Computed values

trigonal InZrS2 [#156]; r²SCAN+rVV10; volume: 23.8 Å³/atom
monoclinic RbKAuAs [#11]; OFR2; volume: 30.1 Å³/atom